## Zn2Cd3Se2Te3 in #160, +4.5% [1-100]/[0001] shear strain
MACE-MPA-0+D3(BJ) (machine-learned potential) results
energy difference ΔE with respect to the unstrained lattice: 2.177 meV atom⁻¹
shearing stress (τ): 0.510 GPa

## Pb3SnSe2Te2 in P4/mmm, -1.5% uniaxial strain along [110]
r²SCAN results
energy difference ΔE with respect to the unstrained lattice: 2.979 meV atom⁻¹
uniaxial stress (tension positive): -2.038 GPa

## YCa2S3 in #164, +3% [0001] uniaxial strain, lateral dimensions fixed
PET-OMat-S (machine-learned potential) results
energy difference ΔE with respect to the unstrained lattice: 6.940 meV atom⁻¹
uniaxial stress (tension positive): 3.215 GPa

## Sc4La2As2S in #8, (001)-plane biaxial strain: -0.8%
PET-OMat-S (machine-learned potential) results
energy difference ΔE with respect to the unstrained lattice: 1.038 meV atom⁻¹
average of the two in-plane principal stresses (tension taken as positive): -0.849 GPa